crystal, space group, system, functional, remark, result
bismuth(III) selenite, "P2₁/c, No. 14", 300 K, r²SCAN, -, cutoff frequency for 50% of the phonon heat transport 25 1/cm; cutoff frequency for 90% of the phonon heat transport 116 1/cm
BaN₂Si, "Cmce, No. 64", Siᵢ center, DD-RSH-CAM, further charges may be stable, E(4+/3+) - E_VBM 0.86 eV; E_CBM - E(4+/3+) 3.94 eV; E(3+/2+) - E_VBM 1.28 eV; E_CBM - E(3+/2+) 3.51 eV; E(2+/+) - E_VBM 1.73 eV; E_CBM - E(2+/+) 3.07 eV
BrHNiS, "Pmn2₁, No. 31", -, r²SCAN+rVV10, -, density ρ 4.52 g/cm3; energy relative to competing phases -8 meV atom⁻¹; energy of cohesion 3.41 eV/atom
PaTiI6, P-31m, -, r²SCAN+U+rVV10, -, magnitude of the I quadrupole coupling constant 315 MHz; highest NQR transition frequency for I 87.8 MHz